| Formula | Space group | System | Method | max. power factor/τ (Seebeck magnitude ≥ 100 μV/K, T = 300 K) [×10¹⁰ W/(m K² s)] | max. power factor/τ (Seebeck magnitude ≥ 100 μV/K, T = 600 K) [×10¹⁰ W/(m K² s)] | max. power factor/τ (Seebeck magnitude ≥ 100 μV/K, T = 900 K) [×10¹⁰ W/(m K² s)] |
|---|---|---|---|---|---|---|
| CoAuSe₂ | R3̄m | valence-band holes | HSE06 + spin-orbit coupling | 2.5 | 7.0 | 16 |